Crystal & Space group & Case & Functional & Remark & Result \\
\hline
Cs2LiScCl6 & R-3m & holes & HSE06+SOC & - & S at carrier concentration 1e+18 cm⁻³ and T = 300 K 628 uV/K; S at carrier concentration 1e+19 cm⁻³ and T = 300 K 432 uV/K; S at carrier concentration 1e+20 cm⁻³ and T = 300 K 253 uV/K; S at carrier concentration 1e+21 cm⁻³ and T = 300 K 144 uV/K \\
4H-gallium(II) selenide & - & n-type carriers & r2SCAN+SOC & - & S at carrier concentration 1e+18 cm⁻³ and T = 300 K -470 uV/K; S at carrier concentration 1e+19 cm⁻³ and T = 300 K -291 uV/K; S at carrier concentration 1e+20 cm⁻³ and T = 300 K -144 uV/K; S at carrier concentration 1e+21 cm⁻³ and T = 300 K -49 uV/K \\
3R-zirconium dichloride & - & holes & r2SCAN+SOC & The undoped crystal's own electrons and holes change the coefficient by 10 μV/K or more up to 10¹⁸ per cm³ at 900 K, and the second set's often at heavier doping and lower temperature too. Those values hang on the gap, and on giving electrons and holes the same relaxation time. r2SCAN usually makes a gap too narrow. HSE06 gives these bands a gap of 1.36 eV & S at carrier concentration 1e+18 cm⁻³ and T = 300 K 583 uV/K; S at carrier concentration 1e+19 cm⁻³ and T = 300 K 386 uV/K; S at carrier concentration 1e+20 cm⁻³ and T = 300 K 195 uV/K; S at carrier concentration 1e+21 cm⁻³ and T = 300 K 43 uV/K \\
orthorhombic Sc$_3$RbF$_{10}$ & Pmma, #51 & n-type carriers & r2SCAN+SOC & - & S at carrier concentration 1e+18 cm⁻³ and T = 300 K -669 uV/K; S at carrier concentration 1e+19 cm⁻³ and T = 300 K -471 uV/K; S at carrier concentration 1e+20 cm⁻³ and T = 300 K -281 uV/K; S at carrier concentration 1e+21 cm⁻³ and T = 300 K -126 uV/K \\
monoclinic BeSiAsP & Cc, #9 & holes & HSE06+SOC & - & S at carrier concentration 1e+18 cm⁻³ and T = 300 K 465 uV/K; S at carrier concentration 1e+19 cm⁻³ and T = 300 K 278 uV/K; S at carrier concentration 1e+20 cm⁻³ and T = 300 K 131 uV/K; S at carrier concentration 1e+21 cm⁻³ and T = 300 K 44 uV/K \\
reedmergnerite (NaSi$_3$BO$_8$) & - & holes & r2SCAN+SOC & The holes are so heavy that they may hop rather than move in bands, which the calculation assumes & S at carrier concentration 1e+18 cm⁻³ and T = 300 K 743 uV/K; S at carrier concentration 1e+19 cm⁻³ and T = 300 K 544 uV/K; S at carrier concentration 1e+20 cm⁻³ and T = 300 K 346 uV/K; S at carrier concentration 1e+21 cm⁻³ and T = 300 K 144 uV/K \\
C5H5Cs & Pnma & electrons & HSE06+SOC & - & S at carrier concentration 1e+18 cm⁻³ and T = 300 K -598 uV/K; S at carrier concentration 1e+19 cm⁻³ and T = 300 K -401 uV/K; S at carrier concentration 1e+20 cm⁻³ and T = 300 K -209 uV/K; S at carrier concentration 1e+21 cm⁻³ and T = 300 K -67 uV/K \\
orthorhombic CdCu$_2$GeSe$_2$S$_2$ & Fmm2, #42 & n-type carriers & r2SCAN+SOC & The undoped crystal's own electrons and holes change the coefficient by 10 μV/K or more up to 10¹⁸ per cm³ at 600 K and up to 10¹⁹ at 900 K, and the second set's often at heavier doping and lower temperature too. Those values hang on the gap, and on giving electrons and holes the same relaxation time. r2SCAN usually makes a gap too narrow. HSE06 gives these bands a gap of 1.19 eV & S at carrier concentration 1e+18 cm⁻³ and T = 300 K -213 uV/K; S at carrier concentration 1e+19 cm⁻³ and T = 300 K -76 uV/K; S at carrier concentration 1e+20 cm⁻³ and T = 300 K -37 uV/K \\
monoclinic ordered SiSe$_{1.5}$S$_{0.5}$ & Cm, #8 & holes & r2SCAN+SOC & - & S at carrier concentration 1e+18 cm⁻³ and T = 300 K 623 uV/K; S at carrier concentration 1e+19 cm⁻³ and T = 300 K 425 uV/K; S at carrier concentration 1e+20 cm⁻³ and T = 300 K 234 uV/K; S at carrier concentration 1e+21 cm⁻³ and T = 300 K 74 uV/K \\
trigonal Ge$_2$Sb$_2$Se$_5$ & P$\bar{3}$m1, #164 & n-type carriers & HSE06+SOC & - & S at carrier concentration 1e+19 cm⁻³ and T = 300 K -18 uV/K; S at carrier concentration 1e+20 cm⁻³ and T = 300 K -94 uV/K; S at carrier concentration 1e+21 cm⁻³ and T = 300 K -29 uV/K \\
tetragonal ordered Cd$_{0.5}$Zn$_{0.5}$Se & I$\bar{4}$2d, #122 & holes & r2SCAN+SOC & - & S at carrier concentration 1e+18 cm⁻³ and T = 300 K 502 uV/K; S at carrier concentration 1e+19 cm⁻³ and T = 300 K 308 uV/K; S at carrier concentration 1e+20 cm⁻³ and T = 300 K 136 uV/K; S at carrier concentration 1e+21 cm⁻³ and T = 300 K 47 uV/K \\
orthorhombic PrAsS & Pnma, #62 & holes & HSE06 & - & S at carrier concentration 1e+18 cm⁻³ and T = 300 K 52 uV/K; S at carrier concentration 1e+19 cm⁻³ and T = 300 K 111 uV/K \\
monoclinic PdHg$_2$Rb$_2$Br$_8$ & C2/m, #12 & holes & r2SCAN+SOC & The undoped crystal's own electrons and holes change the coefficient by 10 μV/K or more up to 10¹⁸ per cm³ at 900 K, and the second set's often at heavier doping and lower temperature too. Those values hang on the gap, and on giving electrons and holes the same relaxation time. r2SCAN usually makes a gap too narrow; The holes are so heavy that they may hop rather than move in bands, which the calculation assumes & S at carrier concentration 1e+18 cm⁻³ and T = 300 K 700 uV/K; S at carrier concentration 1e+19 cm⁻³ and T = 300 K 502 uV/K; S at carrier concentration 1e+20 cm⁻³ and T = 300 K 303 uV/K; S at carrier concentration 1e+21 cm⁻³ and T = 300 K 99 uV/K \\
rhombohedral Ba$_3$WO$_6$ (tribarium tungstate) & R$\bar{3}$, #148 & holes & HSE06+SOC & The holes are so heavy that they may hop rather than move in bands, which the calculation assumes & S at carrier concentration 1e+18 cm⁻³ and T = 300 K 775 uV/K; S at carrier concentration 1e+19 cm⁻³ and T = 300 K 577 uV/K; S at carrier concentration 1e+20 cm⁻³ and T = 300 K 379 uV/K; S at carrier concentration 1e+21 cm⁻³ and T = 300 K 181 uV/K \\
L12 PbPt$_3$ & Pm$\bar{3}$m, #221 & holes & HSE06+SOC & - & S at carrier concentration 1e+18 cm⁻³ and T = 300 K 29 uV/K; S at carrier concentration 1e+19 cm⁻³ and T = 300 K 30 uV/K; S at carrier concentration 1e+20 cm⁻³ and T = 300 K 35 uV/K; S at carrier concentration 1e+21 cm⁻³ and T = 300 K 55 uV/K \\
tetragonal CdBeGe$_2$As$_4$ & I$\bar{4}$, #82 & holes & HSE06+SOC & - & S at carrier concentration 1e+18 cm⁻³ and T = 300 K 365 uV/K; S at carrier concentration 1e+19 cm⁻³ and T = 300 K 206 uV/K; S at carrier concentration 1e+20 cm⁻³ and T = 300 K 101 uV/K; S at carrier concentration 1e+21 cm⁻³ and T = 300 K 40 uV/K \\